When ZnTbCsSe3 [Cmcm, No. 63] is calculated with r²SCAN+rVV10, the average Cs vibrational frequency ωav is 58 cm-1, the average Tb vibrational frequency ωav is 103 cm-1, the average Zn vibrational frequency ωav is 142 cm-1 and the average Se vibrational frequency ωav is 139 cm-1.

When a neutral vanadium-on-platinum antisite defect in PtRhV2 [Cmmm, No. 65] (32-atom supercell) is calculated with PBEsol, the electronic density of states near the Fermi level (within about 0.4 eV) is 0.995 states/eV per atom.

When SnGe2O4 [P42/mbc, No. 135] is calculated with r2SCAN, the rms displacement of Sn along c at 298 K is 0.058 Å, the 298 K rms displacement ⟨u_⊥c²⟩^(1/2) of tin atoms is 0.082 Å, the rms displacement of Ge along c at 298 K is 0.094 Å, the 298 K rms displacement ⟨u_⊥c²⟩^(1/2) of germanium atoms is 0.089 Å, the rms displacement of O along c at 298 K is 0.082 Å and the 298 K rms displacement ⟨u_⊥c²⟩^(1/2) of oxygen atoms is 0.101 Å.

We ran r2SCAN on Al2Ni2Ti [R3m, No. 160] and found that its electronic density of states near the Fermi level (within about 0.4 eV) is 0.736 states/eV per atom.

When Ruddlesden–Popper Pb2Cs3Br7 is calculated with r²SCAN+rVV10, the hole effective mass in the ab plane is 0.22 m_e.

When ZrSi2-type hafnium disilicide is calculated with PBEsol + spin-orbit coupling, the energy of the highest-frequency phonon mode is 56 meV.

When Au2CaSrP2 [P-3m1, No. 164] is calculated with PET-MAD-S 1.6 (machine-learned potential) (remark: without LO-TO splitting), the highest Γ-point phonon frequency is 217 cm-1.

We ran HSE06 on Y6GeSi2Se3 [C2/m, No. 12] and found that its calculated E_gap is 0.00 eV.